First-principles data

Task: estimate the GGA-PBEsol result for TaWCN in Pmm2 (rich: C).
Answer: E_surf for the lowest-energy termination of the most easily formed face in the C-rich limit 3.48 J/m² and work function of the most stable termination of the lowest-energy surface in the C-rich limit 4.68 eV